ZnFeVO4 (space group Imma) | r²SCAN+U | unit cell volume: 299.0 Å³ | number of formula units Z: 4
Ni2Mo3O8 (space group P6_3mc, No. 186) | HSE06 | volume of the unit cell (26 atoms): 281.1 Å³
MoPt3 (space group I4/mmm) | HSE06 | unit cell volume: 119.7 Å³ | number of atoms in the cell: 8
Ti3Nb2Ru3 (space group Cmmm, No. 65) | r2SCAN | unit cell volume (16 atoms): 247.0 Å³
Ni7Rh2O10 (space group P-1, No. 2) | r²SCAN+U | volume of the conventional unit cell (19 atoms): 186.2 Å³
CoNi3 (space group P6_3/mmc, No. 194) | r2SCAN | unit cell volume (8 atoms): 84.72 Å³
CsAg5Te3 (space group P4_2/mnm, No. 136) | r²SCAN+rVV10 | unit cell volume: 971.6 Å³ | number of formula units Z: 4
Mn2Fe3Zn3 (space group Pmmm, No. 47) | r2SCAN | cell volume (8 atoms): 103.2 Å³